Computed values

We ran r²SCAN+U on Ba$_{2}$O$_{6}$TiU [I4/mmm] and found that its volume of the unit cell is 300.2 Å³, its number of formula units Z is 2 and its volume per atom is 15.01 Å³. We ran DFT (PBEsol) on Ba$_{4}$OS$_{3}$ [P$\bar{4}$3m] and found that its volume of the unit cell (8 atoms) is 295.2 Å³ and its volume per atom is 36.89 Å³.